Simulation summary

Crystal	Space group	Functional	Formation energy [eV/atom]
Mn2Pt9Ga	P4/mmm	r²SCAN	-0.49